We ran r²SCAN on amorphous Zr62Ni21Cu17 (remark: a learned potential made the glass) and found that its electronic density of states at the Fermi energy is 0.94 per eV per atom and its Sommerfeld constant from the bare density of states is 2.6 ×10⁻⁴ k_B/K per atom. When a-Nb0.7Si0.3 is calculated with r²SCAN (remark: a learned potential made the glass), the electronic density of states at the Fermi energy is 0.61 per eV per atom and the Sommerfeld constant from the bare density of states is 1.7 ×10⁻⁴ k_B/K per atom.